DFT results

Q: What does r2SCAN+rVV10 shifted to the HSE06 gap give for trigonal RbAgNpCl₆ (P-31c)?
A: The index of refraction at 589 nm for light polarized perpendicular to the c-axis is 1.77 and the refractive index along the c axis at 589 nm is 1.73.

Q: What does r2SCAN+rVV10 shifted to the HSE06 gap give for Ba(H2S)(SH)2 (Pmc21)?
A: The na(589 nm) is 1.96, the index of refraction along b at a wavelength of 589 nm is 1.99 and the refractive index along the c axis at 589 nm is 1.87.

Q: What does r2SCAN shifted to the HSE06 gap give for orthorhombic Li₅NAt₂ (Immm)?
A: The na(589 nm) is 2.18, the index of refraction along b at a wavelength of 589 nm is 2.21 and the refractive index along the c axis at 589 nm is 2.19.

Q: What does r2SCAN shifted to the HSE06 gap give for rhombohedral sodium rhodium nitrite (Na₃Rh(NO₂)₆) (R-3m)?
A: The index of refraction at 589 nm for light polarized perpendicular to the c-axis is 1.79 and the refractive index along the c axis at 589 nm is 2.04.